DFT results

r2SCAN+rVV10 predicts that an orthorhombic Cu₃Sn(100)/hexagonal Dy(0001) junction has an ideal work of separation (W_sep) of 2.72 J m-2, a closest atomic contact across the interface of 2.78 Å and a contact potential difference of 1.41 eV.

r2SCAN predicts that Tm(SeO₃)F [#14] (at 600 K) has a frequency below which phonons contribute 50% of κ_L of 51 cm^-1 and a frequency below which phonons contribute 90% of κ_L of 251 cm^-1.

r2SCAN gives Ba₂Ni₂Au [#71] (remark: metallic, and in good metals electrons carry most of the heat) a Pugh ratio (K/G) of 2.16, a longitudinal speed of sound of 2.42 km/s, a shear wave velocity of 1.29 km/s, a mean sound speed of 1.44 km/s, a Debye characteristic temperature of 148 K and a minimum lattice thermal conductivity κ_min of 0.33 W/mK.

r2SCAN predicts that the (211) surface of Na [Im-3m] (ending in Na over Na) has a change in distance of the outermost Na atoms from the slab midplane on relaxation of -0.12 Å.